DFT results

r2SCAN predicts that Co5Si (space group P2/m, No. 10) has a unit cell dimension a of 3.565 Å, a unit cell dimension b of 3.572 Å, a cell parameter along the c axis of 5.418 Å, a density ρ of 8.226 g/cm³, a mean nearest-neighbor separation of 2.456 Å and a mean nearest-neighbour (NN) distance of silicon for a coordination number of 12 of 2.492 Å. r2SCAN gives Zr2IrAl (space group P21/m, No. 11) an interband part of Im ε(ω) at a photon energy of 3 eV of 16 and an interband part of Im ε(ω) at a photon energy of 5 eV of 11.